1. KCdPO4 (I-4): optB88-vdW volume 18.0 Å³/atom
2. NaYSi₂O₆ (C2/c): r²SCAN volume 12.3 Å³/atom
3. TaAl₂ (P4/nmm): WC volume 17.4 Å³/atom
4. C₁₅H₁₆N₂O₃ (P-1): r2SCAN+rVV10 volume 8.9 Å³/atom